At the SevenNet-l3i5 (machine-learned potential) level, niobium pentoxide (P2/m) shows a volume of the unit cell (7 atoms) of 101.1 Å³ and a volume per atom of 14.44 Å³.